Simulation summary

## BiCuOSe (bismuth copper selenium oxide) (No. 129)
r2SCAN results
highest phonon frequency: 495 cm-1
highest longitudinal phonon frequency at gamma: 494 cm-1
mean phonon frequency: 165 cm-1
Debye temperature of the mean phonon frequency: 316 K
widest phonon gap: 43 cm-1
zero point energy: 30.6 meV/atom
experimental value: Debye temperature 243 K (from elastic constants)